- tetragonal Ag₂RbAs (space group I4₁/amd): HSEsol unit-cell volume (16 atoms) 521.8 Å³
- InAsS4 (space group I-4): r2SCAN+rVV10 volume of the unit cell 303.5 Å³, number of atoms in the cell 12
- In4C2Sn (space group R3m): rev-vdW-DF2 unit-cell volume (hexagonal axes, 21 atoms) 457.0 Å³
- KCrAlH6 (space group P-6m2): r2SCAN meta-GGA unit cell volume (Z = 1) 97.38 Å³
- Nb3Rh (space group Pm-3n): DFT-LDA cell volume 130.7 Å³, number of atoms in the cell 8
- trigonal InSiCN (space group P3m1): PET-OMat-S (machine-learned potential) unit cell volume (4 atoms) 51.49 Å³
- tetragonal CuAu₆V (space group P4/mmm): MACE-MPA-0 (machine-learned potential) unit-cell volume 136.7 Å³, number of atoms in the cell 8, volume per atom 17.08 Å³
- CaCO3 (space group P-1): r2SCAN+rVV10 volume of the conventional unit cell (Z = 2) 117.2 Å³
- C40 CrSi₂ (space group P6₂22): PET-OMAD-S (machine-learned potential) unit cell volume 104.4 Å³, number of atoms in the cell 9
- orthorhombic AlGa₃N₂P₂ (space group Cmm2): MACE-MPA-0 (machine-learned potential) cell volume V 251.4 Å³, number of formula units Z 2
- rutile FeF₂: CHGNet 0.3.0 (machine-learned potential) unit cell volume (6 atoms) 76.95 Å³
- tetragonal Cr₂BaAs₂ (space group I4/mmm): r2SCAN+rVV10 unit-cell volume (10 atoms) 221.8 Å³
- monoclinic SnCsH (space group P2₁/m): r2SCAN meta-GGA unit cell volume 205.1 Å³, number of formula units Z 2, volume per atom 34.18 Å³
- rhombohedral KN₃ (space group R3̄m): DFT-LDA cell volume V (hexagonal axes) 220.1 Å³, number of atoms in the cell 12
- triclinic WCaSrO₅ (space group P1): PET-OMat-S (machine-learned potential) unit-cell volume 131.9 Å³, number of formula units Z 1
- rhombohedral Sb₈Se₃ (space group R3̄m): r2SCAN+D4 unit cell volume (hexagonal axes, Z = 3) 970.9 Å³, volume per atom 29.42 Å³
- LaWN3 (space group Cmcm): DFT-LDA volume of the unit cell 293.1 Å³, number of atoms in the cell 20, volume per atom 14.66 Å³
- tetragonal IrVO₄ (space group I4₁md): PBE+U unit cell volume (Z = 4) 256.8 Å³
- orthorhombic Ir₂Ta (space group Cmmm): r2SCAN meta-GGA volume of the unit cell (12 atoms) 183.5 Å³
- cubic InCdLi₂ (space group Fm3̄m): SevenNet-0 (machine-learned potential) conventional cell volume (16 atoms) 299.3 Å³, volume per atom 18.70 Å³
- rhombohedral Al₂Ga₂In₃As₇ (space group R3m): PET-OMat-S (machine-learned potential) volume of the unit cell (hexagonal axes) 1099 Å³, number of formula units Z 3
- LaAu2InO4 (space group P-3m1): rev-vdW-DF2 conventional cell volume 138.9 Å³, number of atoms in the cell 8
- trigonal In₂SrBaP₂ (space group P3̄m1): B3PW91 unit-cell volume (6 atoms) 177.0 Å³
- tetragonal MgCd₄Te₅ (space group I4̄m2): r2SCAN meta-GGA cell volume 699.1 Å³, number of formula units Z 2